Computed values

| Crystal | Symmetry | Method | Result |
|---|---|---|---|
| monoclinic Ge₂SbSe₃ | P2₁/m | r2SCAN+rVV10 | unit cell volume 310.9 Å³; number of formula units Z 2 |
| monoclinic Ag₂ZnC₄N₄S₄ | C2/c | GGA-PBEsol | unit cell volume 1204 Å³; number of formula units Z 4; volume per atom 20.06 Å³ |
| Ga7NP3As3 | R3m | r²SCAN | cell volume (hexagonal axes, 42 atoms) 840.8 Å³ |
| cubic iron germanide Fe₇Ge | Fm3̄m | r²SCAN | cell volume 389.6 Å³; number of formula units Z 4; volume per atom 12.18 Å³ |